{"formula": "LaAcI4", "sg": "P2/m", "xc": "r2SCAN+rVV10", "cell volume V (Z = 1) [Å³]": 249.3, "volume per atom [Å³]": 41.55}